DFT results

When orthorhombic FeCoPtNi (Pmm2) is calculated with GGA-PBE (remark: another spin order may be lower), the total magnetic moment is 5.47 μB/formula unit.
When monoclinic BiCuMo2O8 (C2/m) is calculated with r²SCAN+rVV10, the total magnetic moment is 0.00 μB/formula unit.
When cubic MnPtAgPb (F-43m) is calculated with LDA (remark: another spin order may be lower), the total magnetic moment is 4.07 μB/formula unit.
When trigonal VPt2Se4Te2 (P-3m1) is calculated with r²SCAN+rVV10 (remark: another spin order may be lower), the total magnetic moment is 1.50 μB/formula unit.
When cubic AcPt4Hg (F-43m) is calculated with revTPSS, the total magnetic moment is 0.00 μB/formula unit.
When CaCu6Ge2 (C2/m) is calculated with r²SCAN, the total magnetic moment is 0.00 μB/formula unit.
When monoclinic K2YCoO4 (Pm) is calculated with r²SCAN+rVV10, the total magnetic moment is 0.00 μB/formula unit.
When ilmenite-type ZnGeO3 is calculated with r²SCAN+rVV10, the total magnetic moment is 0.00 μB/formula unit.
When tetragonal BaZnSnSe4 (P4mm) is calculated with r²SCAN, the total magnetic moment is 0.00 μB/formula unit.
When hexagonal Hf3Zr2Sn3B (P63/mcm) is calculated with r²SCAN, the total magnetic moment is 0.00 μB/formula unit.
When rhombohedral SbSiTe3 (R-3) is calculated with vdW-DF-cx, the total magnetic moment is 0.00 μB/formula unit.
When monoclinic H2SiO (P21/m) is calculated with r²SCAN, the total magnetic moment is 0.00 μB/formula unit.
We ran AM05 on orthorhombic V2Al3Zn3 (C222) and found that its total magnetic moment is 0.21 μB/formula unit.
We ran PBE0 on CoPS3 (C2/m) (remark: in its own antiferromagnetic order) and found that its total magnetic moment is 0.00 μB/formula unit.
We ran r²SCAN on BaSr3Au2 (C2/m) and found that its total magnetic moment is 0.20 μB/formula unit.
We ran r²SCAN on ScFe4Ga8 (I4/mmm) and found that its total magnetic moment is 8.24 μB/formula unit.
When orthorhombic LiCaAlP2 (Cmc21) is calculated with HSE, the total magnetic moment is 0.00 μB/formula unit.
We ran r²SCAN+rVV10 on trigonal Bi2O3 (P-3m1) and found that its total magnetic moment is 0.00 μB/formula unit.
When SnGeSe2 (Pmc21) is calculated with rev-vdW-DF2, the total magnetic moment is 0.00 μB/formula unit.
We ran r²SCAN on rhombohedral Sc2S (R-3m) and found that its total magnetic moment is 0.00 μB/formula unit.
When TmPd2In (Fm-3m) is calculated with r²SCAN (remark: 4f moments left out), the total magnetic moment is 0.00 μB/formula unit.
When orthorhombic AlNbBr8 (Cmcm) is calculated with r²SCAN+rVV10, the total magnetic moment is 0.00 μB/formula unit.
We ran rev-vdW-DF2 on tetragonal LiAlSnS4 (I-4) and found that its total magnetic moment is 0.00 μB/formula unit.
When orthorhombic MnCoSi (Pnma) is calculated with GGA-PBE, the total magnetic moment is 3.39 μB/formula unit.